Simulation summary

According to r²SCAN, TaCoB$_3$ (Cmcm, No. 63) has a nearest-neighbour spacing d(B–B) of 1.78 Å, a shortest Co–B bond length of 1.99 Å and a shortest Ta–B bond length of 2.38 Å.
At the r²SCAN level, SrCaPt4 (F-43m) shows a nearest-neighbour spacing d(Pt–Pt) of 2.73 Å, a shortest Ca–Pt bond length of 3.21 Å and a shortest Sr–Pt bond length of 3.21 Å.
At the r²SCAN level, La$_4$Zn$_7$Ge$_6$ (C2/m, No. 12) shows a shortest Zn–Ge bond length of 2.47 Å and a shortest La–Ge bond length of 3.11 Å.
At the r²SCAN+U level, PbNiCr$_2$O$_8$ (P$\bar{3}$m1, No. 164) shows a shortest Cr–O bond length of 1.62 Å, a shortest Ni–O bond length of 2.02 Å and a shortest Pb–O bond length of 2.61 Å.
According to r²SCAN+rVV10, SrGe2I6 (C2/m) has a shortest Ge–I bond length of 2.96 Å and a shortest Sr–I bond length of 3.23 Å.
According to r²SCAN, N-melilite (Y$_2$Si$_3$O$_3$N$_4$) has a shortest Si–O bond length of 1.64 Å, a shortest Si–N bond length of 1.69 Å and a shortest Y–N bond length of 2.39 Å.
At the r²SCAN level, Ba$_6$Pd$_2$Pt (Pnnm, No. 58) shows a shortest Ba–Pt bond length of 3.09 Å and a shortest Ba–Pd bond length of 3.19 Å.
At the r²SCAN level, RbCuZrSe$_2$S (Cmcm, No. 63) shows a shortest Cu–S bond length of 2.33 Å, a shortest Cu–Se bond length of 2.41 Å, a shortest Zr–S bond length of 2.62 Å and a shortest Rb–S bond length of 3.38 Å.